Simulation summary

rhombohedral BaIPb in #166 by vdW-DF3-opt1 => unit cell volume (hexagonal axes) 764.8 Å³, number of atoms in the cell 18
hexagonal Pd$_2$Sn in #189 by DFT-r2SCAN => unit cell volume (Z = 3) 152.9 Å³
monoclinic tantalum(IV) chloride in #12 by AM05 (remark: it relaxed far from the starting structure) => unit cell volume (20 atoms) 1131 Å³
triclinic Cu$_{11}$O$_{24}$Y$_6$ in #2 by DFT-r2SCAN => unit cell volume (Z = 1) 453.1 Å³